r2SCAN with spin–orbit coupling predicts that CB electrons in LiCl·H2O (Cmcm) has a Seebeck coefficient at 300 K and a carrier concentration of 1e+18 cm⁻³ of -398 uV/K, a Seebeck coefficient at 300 K and a carrier concentration of 1e+19 cm⁻³ of -208 uV/K and a Seebeck coefficient at 300 K and a carrier concentration of 1e+20 cm⁻³ of -66 uV/K.

r²SCAN predicts that Ni6SbSe2 (I4mm) has a magnetic moment of 0.10 μ_B/atom.

r2SCAN+U predicts that NiCu2TeO6 (1 1 0) (I212121) has a surface formation energy of 1.09 J m⁻².

r2SCAN+rVV10 predicts that the random-alloy phase of (BixSb1−x)2S3 (x = 0.375) (Pnma) has an E_form of -0.37 eV/atom.

r²SCAN gives CuMoO4 (Cmcm) a magnetic moment of 0.00 μ_B/atom.

r2SCAN, with independent particles predicts that inverse perovskite InTi3N has a k (film, λ = 365 nm) of 2.49 and a refractive index n of the film at 365 nm of 2.22.

r2SCAN+rVV10 gives TbCaCsCl6 (P312) (remark: 4f levels left out) an E above hull of 44 meV/atom and a mass density of 2.85 g cm⁻³.

r²SCAN predicts that Ga3Co2Y2 (C2/m) has an electron occupation of the 4d subshell per yttrium atom of 2.1, an occupied Y 4d band center relative to the Fermi level of -2.28 eV, an electron occupation of the 3d subshell per cobalt atom of 7.9, an occupied Co 3d band center relative to the Fermi level of -1.70 eV, an electron occupation of the 4s subshell per gallium atom of 1.1 and an occupied Ga 4s band center relative to the Fermi level of -6.80 eV.